Calculated properties

| Formula | Space group | Theory | Result |
|---|---|---|---|
| AlIn2N4Sc | Pm | PET-OMAD-S (machine-learned potential) | unit-cell volume 110.6 Å³; number of atoms in the cell 8 |
| HgCdSBr | Cmmm | HSE06+D3 | unit cell volume 837.1 Å³; number of atoms in the cell 32 |